Formula & Space group & Case & Functional & Remark & Result \\
\hline
orthorhombic Si2(CN2)N2 & Aea2 & point defect v_Si, assuming phase equilibrium with the bulk decomposition products & r2SCAN with HSE06 band edges & - & formation energy (charge +2, Fermi level at VBM) 3.45 eV; formation energy (charge +1, Fermi level at VBM) 4.66 eV; formation energy (charge 0, Fermi level at VBM) 6.62 eV; formation energy (charge -1, Fermi level at VBM) 9.54 eV; formation energy (charge -2, Fermi level at VBM) 11.99 eV; formation energy (charge -3, Fermi level at VBM) 15.51 eV \\
rhombohedral CsRu(SO4)2 & R-3 & - & r2SCAN & - & Bader partial charge averaged over Cs sites 0.93 e; Bader partial charge averaged over Ru sites 1.73 e; Bader partial charge averaged over S sites 4.06 e; Bader partial charge averaged over O sites -1.35 e \\
orthorhombic Ba3O2(SO4) & Cmc21 & - & r2SCAN & - & mean atomic volume 19.8 A^3/atom \\
tetragonal ScMg2Sb & P4/mmm & - & r2SCAN & - & Bader partial charge averaged over Sc sites 1.10 e; Bader partial charge averaged over Mg sites 0.79 e; Bader partial charge averaged over Sb sites -2.67 e \\
Y2Pd3GaAl4 & P-4m2 & - & r2SCAN & - & worst-axis ρ0λ 30.6 ×10⁻¹⁶ Ω m² \\
orthorhombic Al4SnO7 & Pmn21 & (110) slab, O-terminated, with Sn beneath, from the bulk band edges & HSE06 & - & surface EA 2.26 eV \\
AgZn2Ga & R3m & - & r2SCAN & - & per-atom electron population of the occupied Ga(4p) states 2.6; normalized first moment of the occupied Ga 4p projected density of states about EF -4.39 eV \\
Y3Ga5SiO14 & P3 & - & r2SCAN shifted to the HSE06 gap & - & photon energy at which the direct absorption coefficient reaches 1 μm⁻¹ 5.56 eV; calculated optical absorption onset relative to Eg 0.10 eV; photon energy at which the direct absorption coefficient reaches 10 μm⁻¹ 6.47 eV; direct contribution to the absorption coefficient at 589 nm 0.00 per μm; η_max of an ideal 0.5 μm thick solar cell (direct transitions only) 0.0 % \\
cubic Nb3AlC & Pm-3m & - & PBEsol & - & lowest ω_opt(Γ) (< 0 if imaginary) 168.7 cm^-1 \\
cubic Mg6ZrO8 & Fm-3m & 600 K & r2SCAN & - & 50% thermal conductivity accumulation frequency at 100 nm grain size 109 cm^-1; 90% thermal conductivity accumulation frequency at 100 nm grain size 299 cm^-1 \\
rhombohedral Li5Au5Ge2 & R-3m & - & r2SCAN & - & bandwidth of hyperbolic dispersion 0.00 eV; average interband ε₂ between 800 and 2500 nm 31 \\
Si2N2O & Cmc21 & vacancy of Si next to interstitial H & HSE06 & the host may rearrange around v_Si–H_i(0); v_Si–H_i(0) may not be converged; v_Si can rearrange into a lower defect & binding energy Eb (positive means attraction) for neutral defects 4.61 eV \\